Crystal; Symmetry; System; Theory; Remark; Result; expt.
WZ GaAs; -; point defect B_{Ga}, 1-in-18 replacement; DD-PBE0; -; "calculated widest gap near the Fermi level 1.058 eV; calculated gap between filled and empty levels 1.058 eV"; undoped GaAs (sphalerite, F-43m): band gap = 1.42 eV (298 K)
Fm-3m LiCl(100) on Pnna GeAsSe(001); -; -; r2SCAN+rVV10; -; "work of separation 0.294 J/m²; shortest distance across 2.96 Å; interface dipole 0.0910 eV"; -
MnSrSb₂; P4/nmm; -; DFT (r2SCAN); -; net moment 0.00 μB/atom; -
Sr2GdO4; Pbam; at 600 K; DFT (r2SCAN); -; "median free path (heat carriers) 11 nm; median speed (heat carriers) 2.5 km/s; median lifetime (heat carriers) 3.9 ps"; -
SnCo₂RbCl₈; R3̄; -; r2SCAN+U+rVV10; -; net moment 0.42 μB/atom; -
Sn in place of Si at the interface of CoSi2(001) on Si(001), sevenfold; -; 1.69×10¹⁴ per cm²; DFT (r2SCAN); "a lone dopant may differ; an idealized interface; this method failed its lab check"; "electron barrier 0.47 eV; hole barrier 0.30 eV"; -
rock-salt SrS; Fm-3m; interstitial S, in the growth that favours it most; r2SCAN+rVV10 with HSE06 band edges; -; "formation energy with Fermi level at valence band top (charge +2) 1.17 eV; formation energy with Fermi level at valence band top (charge +1) 1.24 eV; formation energy with Fermi level at valence band top (charge 0) 1.64 eV; formation energy with Fermi level at valence band top (charge -2) 8.27 eV"; -
Sc₂Y₂Ge₂N; I4/mmm; -; DFT (r2SCAN); -; volume 20.0 Å³/atom; -